RbHfAsSe (P21/m)
functional: r²SCANh
net moment: 0.00 μB per formula unit

Ag2Bi2O3 (P4/nmm)
functional: r²SCAN+rVV10
net moment: 0.00 μB per formula unit

NaRuOBr4 (C2/m)
functional: r²SCAN+rVV10
total magnetic moment: 0.00 μB per formula unit

HgCdS2 (I-42d)
functional: r²SCAN+rVV10
magnetic moment: 0.00 μB/formula unit

BaMgAs2O7 (P-1)
functional: r²SCAN+rVV10
net moment per formula unit: 0.00 μB

KMnP (P4/nmm)
functional: r²SCAN+rVV10
magnetic moment: 0.00 μB per formula unit

YbY15Pt16P16 (Fmm2)
functional: r2SCAN
remark: the magnetic order is undecided
magnetic moment: 0.00 μB/formula unit

BiTiSiO5 (P1)
functional: r²SCAN+U+rVV10
net moment: 0.00 μB per formula unit

CdCu2O3 (I-4m2)
functional: PBEsol
remark: another spin order may be lower
net moment: 1.89 μB/formula unit

Ta2CoAl4 (Cm)
functional: LDA
magnetic moment: 0.25 μB/formula unit

La6SnTe7 (P-1)
functional: r²SCAN+rVV10
net magnetic moment: 0.00 μB/formula unit

La2Pd2O5 (P42/m)
functional: r²SCAN+rVV10
total spin moment per formula unit: 0.00 μB

CaY2Sb3 (Immm)
functional: r2SCAN
net moment per formula unit: 0.00 μB

AgCd2GaSe2S2 (Fmm2)
functional: r²SCAN+rVV10
magnetic moment: 0.00 μB/formula unit

Co3Ni4Ge (R-3m)
functional: r2SCAN
total spin moment: 7.08 μB per formula unit

As8O11 (P1)
functional: HSE06
net magnetic moment: 0.00 μB/formula unit

ZnTa2N3 (Cm)
functional: r2SCAN
net moment: 0.00 μB per formula unit

HfZr3C2 (P-3m1)
functional: r2SCAN
net moment: 0.00 μB/formula unit

PoS2 (P-3m1)
functional: HSE06+D3
total magnetic moment per formula unit: 0.00 μB

Rb2AgAsCl6 (I4/m)
functional: r²SCAN+rVV10
total magnetic moment: 0.00 μB per formula unit

Fe2Te3 (R-3)
functional: PBEsol
remark: another spin order may be lower
magnetic moment per formula unit: 2.13 μB

La4LuBiV6O24 (F222)
functional: r2SCAN
net moment: 0.00 μB/formula unit

CaZn2Sb2 (P-3m1)
functional: vdW-DF-cx
magnetic moment: 0.00 μB/formula unit

K2In(HF2)Se2 (C2221)
functional: r²SCAN+rVV10
magnetic moment: 0.00 μB per formula unit

LiOs2O6 (P4_2/mnm)
functional: r2SCAN
net moment: 0.00 μB/formula unit

TaOCl2 (P2/m)
functional: r²SCAN+rVV10
net magnetic moment: 0.00 μB per formula unit

Fe3Si (Pm-3n)
functional: TPSS
net moment: 6.57 μB/formula unit

Nb2Mn3Zn (P63/mmc)
functional: r2SCAN
net magnetic moment: 0.00 μB/formula unit

Na3GaO(O2)2 (P-1)
functional: r2SCAN
net magnetic moment: 0.00 μB per formula unit

CuSc2GaO5 (P-6m2)
functional: r2SCAN
net magnetic moment per formula unit: 0.00 μB

Sc12RhIn3 (P4/mmm)
functional: r2SCAN
total spin moment: 5.75 μB/formula unit

NbFeCo2 (P4/mmm)
functional: PBE
magnetic moment: 1.71 μB per formula unit